r2SCAN run on TiVMnN (I4mm, no. 107) finished: E_above_hull = 97 meV atom⁻¹, cohesive energy = 5.33 eV per atom, density of states at the Fermi level = 0.45 per eV per atom, band value of the electronic specific heat coefficient = 4.24 mJ/(mol K²), ρ = 5.99 g/cc